| formula | space group | system | method | energy relative to the ordered Pmmm structure [meV atom⁻¹] |
|---|---|---|---|---|
| Cs4AuH3 | Fmmm | Fmmm order | HSE06 | 1.609 |